Simulation summary

formula & symmetry & system & experiment & functional & remark & result \\
\hline
Y$_{2}$GaSn & P2$_{1}$/m & - & - & r²SCAN & - & orbital-resolved DOS at E$_{F}$ for Y 4d (eV⁻¹ per Y atom) 0.98; orbital-resolved DOS at E$_{F}$ for Ga 4s (eV⁻¹ per Ga atom) 0.010; orbital-resolved DOS at E$_{F}$ for Ga 4p (eV⁻¹ per Ga atom) 0.29; orbital-resolved DOS at E$_{F}$ for Sn 5s (eV⁻¹ per Sn atom) 0.008; orbital-resolved DOS at E$_{F}$ for Sn 5p (eV⁻¹ per Sn atom) 0.21 \\
α-V$_{2}$O$_{5}$ & Pmmn & substitutional N on the O site, site 4e at 0.25 0.1 0.49, in the growth that favours it most & - & r2SCAN+rVV10 with HSE06 band edges & - & formation energy in the +3 charge state with the Fermi level at the valence band maximum -2.20 eV; formation energy in the 0 charge state with the Fermi level at the valence band maximum 4.82 eV; formation energy in the -1 charge state with the Fermi level at the valence band maximum 6.74 eV \\
KSr$_{2}$Cr$_{2}$F$_{11}$ & I4/mmm & - & - & r2SCAN+U & - & in-plane (ab) electron effective mass 6.8 m_0; electron effective mass along c 2.9 m_0 \\
TmHO & P2$_{1}$/c & - & - & r²SCAN & - & ΔH$_{f}$ -2.5 eV/atom \\
InVF4 & C2/c & - & - & HSE & - & high-frequency dielectric constant ε$_{∞}$ 3.44; refr. index 1.85; double refraction 0.152; optical reflectivity at photon energies below E$_{g}$ 0.090; electronic polarizability 9.49 Å³ per formula unit \\
TiNbSbO$_{6}$ & P-1 & p-type conduction & - & HSE06 with spin–orbit coupling & - & Seebeck coefficient at 900 K and a carrier concentration of 1e+18 cm⁻³ 705 uV/K; Seebeck coefficient at 900 K and a carrier concentration of 1e+19 cm⁻³ 506 uV/K; Seebeck coefficient at 900 K and a carrier concentration of 1e+20 cm⁻³ 310 uV/K; Seebeck coefficient at 900 K and a carrier concentration of 1e+21 cm⁻³ 125 uV/K \\
SbBO$_{4}$ & I4$_{1}$/amd & at 300 K & - & r²SCAN & - & median mean free path of heat-carrying phonons 73 nm; median speed of heat-carrying phonons 4.3 km/s; median phonon scattering time for heat-carrying modes 17 ps \\
glassy Al–Mg–O (28.6 at.% Al, 14.3 at.% Mg and 57.1 at.% O) & - & substitutional W on the Al site & - & HSE & this method missed its lab check; a learned potential made the glass; often inside a band & std. dev. over sites, vertical level vs. VBM, +1 → 0 0.21 eV \\
BaPdPt2 & R-3m & - & - & r²SCAN & - & orbital-resolved DOS at E$_{F}$ for Ba 5d (eV⁻¹ per Ba atom) 0.099; orbital-resolved DOS at E$_{F}$ for Pd 4d (eV⁻¹ per Pd atom) 0.80; orbital-resolved DOS at E$_{F}$ for Pt 5d (eV⁻¹ per Pt atom) 0.74 \\
AgNiAuO$_{4}$ & Imma & - & - & r²SCAN & - & ⟨μ$_{spin}$(Ni)⟩ including induced moments 1.63 μB \\
CaBeB$_{14}$ & Imma & - & - & r²SCAN & - & VB1–VB2 splitting 0.51 eV \\
Ti$_{3}$Co$_{4}$Al & P4/mmm & - & - & MACE-MPA-0 (machine-learned potential) & - & lowest optical-branch frequency at the BZ center (negative for an imaginary mode) 128.0 1/cm \\
MgGaF$_{3}$ & Pm-3m & (100)-oriented surface & - & r²SCAN & - & surface energy per unit area 0.3 J m-2 \\
2H-GaAs & - & substitutional vanadium on the Ga site & GaAs (F-43m): defect level below the conduction band 0.14 eV (for V, acceptor, substitutional, DLTS) & r2SCAN with HSE06 band edges & - & (0/-1) CTL below the CBM 0.21 eV \\
Ni$_{3}$Si$_{4}$ & C2/m & (010)-oriented surface, 9.0 Å film & - & AM05 & - & work function Φ 4.7 eV \\
La$_{2}$NiGa$_{6}$ & Fm-3m & - & - & r²SCAN & - & d$_{NN}$(Ni–Ga) 2.51 Å; d$_{NN}$(La–Ga) 3.16 Å \\